Calculated properties

Calculations on a complex of silicon substituting for indium and a missing indium atom in c-In2O3 with HSE06 (remark: the host may rearrange around Si_In–v_In(+1)) yield an E_bind for Si(In)^+1 + v(In)^0 → (Si(In)-v(In))^+1 (isolated defects minus complex) of 1.25 eV.

With r2SCAN, we obtain for Rh6Ga5 [Immm] a CIELAB lightness L* of 75, a CIELAB a* of 2, a CIELAB b* of 2 and a C* of 3.

With HSE06, we obtain for tin substituting for aluminum in Al0.5N0.5 glass (averaged over sites) (remark: this method failed its lab check in oxides; a learned potential made the glass) an effective Hubbard U in charge state 0 of -0.37 eV.

With r2SCAN, we obtain for rhombohedral BaZn2(AsO4)2 [R-3] a centroid of the Ba-projected phonon DOS of 76 cm^-1, a centroid of the Zn-projected phonon DOS of 175 cm^-1, a centroid of the As-projected phonon DOS of 329 cm^-1 and a centroid of the O-projected phonon DOS of 448 cm^-1.